First-principles data

Within r2SCAN meta-GGA, Ba1 Ni1 Np1 S3 (Cmcm) is found to have a VBM offset between the two spin channels of 0.23 eV and an absolute difference between majority- and minority-spin CBM energies of 0.73 eV. Mn2 O6 Pb1 Sn1 (R3) was studied in r²SCAN+U, where its net magnetic moment μ equals 0.80 μB per atom. Ga5Al3Sb8 (Amm2) was studied in DFT (PBEsol), where its harmonic average of the effective mass of holes over crystal directions equals 0.077 m0. Mg2(PO4)(OH) (Pnma) was studied in r2SCAN meta-GGA, where its average Mg Bader charge equals 1.77 e, its average H Bader charge equals 0.56 e, its average P Bader charge equals 3.90 e and its average O Bader charge equals -1.60 e. Sr7Ag2Au2 (Imm2) was studied in r2SCAN meta-GGA, where its enthalpy of formation equals -0.40 eV atom⁻¹. Ca11 Mn2 N10 (Cm) was studied in r2SCAN meta-GGA, where its VBM offset between the two spin channels equals 0.31 eV and its absolute difference between majority- and minority-spin CBM energies equals 0.59 eV. Mobile electrons in Ag1 Se4 Sn2 Y1 (P2/m) was studied in r²SCAN with spin–orbit coupling (remark: The undoped crystal's own electrons and holes change the coefficient by 10 μV/K or more up to 10¹⁸ per cm³ at 600 K and up to 10¹⁹ at 900 K, and the second set's often at heavier doping and lower temperature too. Those values, of which some even have their sign reversed, hang on the gap, and on giving electrons and holes the same relaxation time. r2SCAN usually makes a gap too narrow. HSE06 gives these bands a gap of 0.90 eV), where its Seebeck coefficient α for a doping density of 1e+18/cm³ at 900 K equals 16 μV/K, its Seebeck coefficient α for a doping density of 1e+19/cm³ at 900 K equals -368 μV/K, its Seebeck coefficient α for a doping density of 1e+20/cm³ at 900 K equals -313 μV/K and its Seebeck coefficient α for a doping density of 1e+21/cm³ at 900 K equals -139 μV/K. Within r2SCAN meta-GGA, UCoGe (Pnma) is found to have a resistivity × MFP, worst axis of 45.0 ×10⁻¹⁶ Ω m² and a spin polarization of the current of -50 %. Within r²SCAN+rVV10 shifted to the HSE06 gap, Nb3SeI4Cl3 (P3m1) is found to have a RI (long-wavelength limit) of 2.75, an electronic dielectric constant of 7.54, a refractive index n (λ = 589 nm) of 2.91, a birefringence in the long-wavelength limit of 0.483, a double refraction for 589 nm light of 0.164 and a threshold energy for direct absorption of 1 per micrometer of 1.62 eV. Dy5Tl3 (P63/mcm) was studied in r2SCAN meta-GGA, where its mass per unit volume equals 10.3 g/cm^3. Within r2SCAN meta-GGA, F8 I1 Tl5 (I4̄) is found to have a distance to the convex hull of 79 meV per atom, an atomisation energy per atom of 3.11 eV atom⁻¹, a mass per unit volume of 7.22 g/cm^3 and a ΔH_f (incl. SOC) of -1.715 eV atom⁻¹. Within r2SCAN meta-GGA, Hf1 Nb3 (Cmcm) is found to have a V_zz(Hf) of 2.54 ×10²¹ V/m², an EFG asymmetry parameter η at the Hf site of 0.21, an abs(C_Q) for Hf of 207 MHz and a highest zero-field quadrupole resonance frequency of the Hf nuclei of 44.2 MHz. Al3 Cu2 Gd3 O12 (Ia3̄d) was studied in r²SCAN+U, where its mass per unit volume equals 6.34 g/cm^3 and its formation energy with respect to competing phases equals 79 meV per atom. Within r2SCAN meta-GGA, Rh1 S5 Y6 (C2/m) is found to have a lowest principal value of ρ_e-ph at 300 K from the r2SCAN functional of 87.93 uOhm cm. Sn2Ge3S2Te3 (Cm) (-0.5% uniaxial strain along [100]) was studied in mBJ, where its calculated VBM–CBM gap equals 0.72 eV. Within r2SCAN meta-GGA, Na4 O8 Pd3 Rh1 (C2/m) is found to have a plasma frequency of 0.24 eV, a Fermi velocity v_F (rms) of 0.60 ×10⁵ m/s, a resistivity–mean free path product (ρλ) of 572 ×10⁻¹⁶ Ω m², a plasma frequency along the direction where it is lowest of 0.13 eV, a largest intraband plasma frequency of 0.28 eV and a resistivity scaling figure of merit ρλ for the best axis of 421 ×10⁻¹⁶ Ω m². Within r²SCAN+rVV10, a rutile IrO₂(101)/trigonal Ti₂O(011̄1) junction is found to have a work of separation W_sep of 5.02 J m-2, a d_min (film–substrate) of 1.82 Å and a Φ(IrO₂) − Φ(Ti₂O) of 1.81 eV. Ac2NTeI (C2/m) was studied in r²SCAN+D3(BJ), where its CBM effective mass equals 0.38 m0. Within r2SCAN meta-GGA, the (100) surface of Ca1 Cl1 Fe1 O2 (C2/m) (18.7-Å-thick slab) (remark: not the ground state) is found to have a CBM depth below vacuum of 5.10 eV. Co6 Ga6 Y1 (Immm) was studied in r2SCAN meta-GGA, where its shear modulus equals 76 GPa and its Young's modulus equals 192 GPa. Within RPBE, Ir15 Os3 W14 (Pm) (remark: −1.13 eV on another face) is found to have an adsorption energy of atomic oxygen at the GGA-RPBE level of -0.39 eV. Within r²SCAN+rVV10, C10H10CdCl2N2S2 (C2/c) is found to have a ⟨V_Bader⟩(N) of 12.9 Å³, a ⟨V_Bader⟩(H) of 5.4 Å³, a ⟨V_Bader⟩(Cd) of 19.5 Å³, a ⟨V_Bader⟩(C) of 10.1 Å³, a ⟨V_Bader⟩(S) of 30.4 Å³ and a ⟨V_Bader⟩(Cl) of 35.8 Å³. The (11-20) surface of YIrH6 (R-3m) was studied in r2SCAN meta-GGA, where its surface energy per unit area equals 0.36 J m-2. A film, in (100) orientation, of Ge1 Mg1 Mn1 (about 8 Å thick, with indium in place of the outermost magnesium) was studied in r2SCAN meta-GGA, where its net magnetic moment μ equals 1.01 μB per atom. Within r2SCAN meta-GGA, C1 Ru2 Y1 Zn2 (P4/mmm) is found to have an Y 4d orbital occupancy per atom of 2.3, an yttrium 4d band centre (filled states only, Fermi level at zero) of -2.54 eV, a Ru 4d orbital occupancy per atom of 7.3, a ruthenium 4d band centre (filled states only, Fermi level at zero) of -2.59 eV, a Zn 3d orbital occupancy per atom of 9.9 and a zinc 3d band centre (filled states only, Fermi level at zero) of -7.27 eV. Within r2SCAN meta-GGA, Al1 Ge1 Ni14 (P4/mmm) is found to have a Fermi-level DOS projected onto Ni 3d orbitals (per eV per Ni atom) of 1.19, a Fermi-level DOS projected onto Al 3p orbitals (per eV per Al atom) of 0.18, a Fermi-level DOS projected onto Ge 4s orbitals (per eV per Ge atom) of 0.046 and a Fermi-level DOS projected onto Ge 4p orbitals (per eV per Ge atom) of 0.24. Within r²SCAN with spin–orbit coupling, CsAuCl4 (C2/c) is found to have a ratio of electrical conductivity to relaxation time at 900 K without doping of 5.5e-05 ×10¹⁸ per Ω m s. The (001) surface of LaBiOSe2 (P4/nmm) was studied in r²SCAN+rVV10, where its valence band maximum below the vacuum level equals 5.36 eV. Cl24 Ge4 Pd1 Rb6 (C2/m) was studied in the Bethe-Salpeter equation (on r²SCAN's bands), where its E_b^BSE (lowest singlet exciton) equals 2.410 eV, its energy of the first non-dark singlet exciton relative to the lowest singlet equals 1979 meV and its energy of the lowest singlet exciton relative to the lowest triplet equals 549.8 meV. Hf7 O16 Zr1 (P1) was studied in r2SCAN meta-GGA, where its bulk elastic modulus equals 220 GPa. Within r²SCAN+rVV10, non-crystalline zirconium hafnium yttrium titanium oxide (Zr₀.₃₃Hf₀.₂₇Y₀.₂₁Ti₀.₁₉O₁.₈₉₅) (remark: a learned potential made the glass) is found to have a harmonic vibrational heat capacity per unit mass at 100 K of 0.158 J/g·K, a harmonic vibrational heat capacity per unit mass at 150 K of 0.246 J/g·K, a harmonic vibrational heat capacity per unit mass at 200 K of 0.315 J/g·K, a harmonic vibrational heat capacity per unit mass at 250 K of 0.365 J/g·K, a harmonic vibrational heat capacity per unit mass at 300 K of 0.401 J/g·K and a harmonic vibrational heat capacity per unit mass at 400 K of 0.447 J/g·K. Ag1 Cu1 (Pm3̄m) was studied in rSCAN, where its enthalpy of formation equals 0.12 eV atom⁻¹.